DFT results

Q: What does r2SCAN+U give for Mg2Cd5FeSn4O16 (P2, #3)?
A: The unit cell volume (Z = 1) is 366.0 Å³.